Simulation summary

Q: What does r²SCAN+rVV10 give for tetragonal RuO2(110) on orthorhombic Rb2ZnCl4(010)?
A: The shortest distance across is 1.91 Å and the interface dipole is 0.28 eV.

Task: estimate the r²SCAN+rVV10 result for orthorhombic LaAsTe(001) on cubic Ge(100).
Answer: shortest distance across 2.59 Å and interface dipole -1.02 eV

Q: What does r²SCAN+rVV10 give for hexagonal Tc(10-10) on orthorhombic SrBi2Ta2O9(110)?
A: The shortest distance across is 1.95 Å and the interface dipole is 0.45 eV.

Task: estimate the r²SCAN+rVV10 result for tetragonal CuAl2(110) on hexagonal BN(0001).
Answer: shortest distance across 3.07 Å and interface dipole 0.915 eV

Q: What does r²SCAN+rVV10 give for Fd-3m C(100) on Fm-3m MnSe(100)?
A: The shortest distance across is 1.99 Å.

Q: What does r²SCAN+rVV10 give for tetragonal V8N(100) on monoclinic Ga2O3(100)?
A: The shortest distance across is 1.85 Å and the interface dipole is 0.55 eV.

Task: estimate the r²SCAN+rVV10 result for cubic HoTe(100) on cubic SrS(100).
Answer: shortest distance across 2.84 Å and interface dipole 1.45 eV

Task: estimate the r²SCAN+rVV10 result for cubic Au(111) on monoclinic BeP2(110).
Answer: shortest distance across 2.33 Å and interface dipole -0.13 eV

Q: What does r²SCAN+rVV10 give for cubic Ta(110) on rhombohedral Bi2Se3(0001)?
A: The shortest distance across is 2.53 Å and the interface dipole is -0.0482 eV.

Task: estimate the r²SCAN+rVV10 result for P6/mmm YbSi2(11-20) on P-3m1 MgI2(0001).
Answer: shortest distance across 3.39 Å and interface dipole 0.594 eV

Q: What does r²SCAN+rVV10 give for tetragonal CuInTe2(001) on cubic AlSb(100), fit 2?
A: The shortest distance across is 2.52 Å.

Q: What does r²SCAN+rVV10 give for cubic CoSi2(110) on cubic LaAlO3(110)?
A: The shortest distance across is 1.72 Å and the interface dipole is 1.70 eV.